formula  symmetry  functional  Eg (r2SCAN, no SOC) [eV]
hexagonal sodium diselenide (Na2Se2)  P-62m  DFT-r2SCAN  0.24